We ran r2SCAN+U on NbV3O8 in Cm and found that its energy above the hull (EAH) is 30 meV atom⁻¹ and its ρ is 4.25 g cm⁻³.

We ran r²SCAN on La3AlO5 in No. 123 and found that its ρ is 7.00 g cm⁻³, its energy above the convex hull of competing phases is 120 meV atom⁻¹, its atomization energy per atom is 6.60 eV per atom and its D(EF) is 0.36 per eV per atom.